First-principles data

Compound; Theory; Dopant supersaturation [eV]
diamond (C) containing 10^18.45 Be atoms/cm³ after growth at 1700 °C; VASP (PBEsol); 2.92